Simulation summary

compound	space group	theory	volume [Å³/atom]
MnCoCuGa	No. 216	r²SCAN	12.6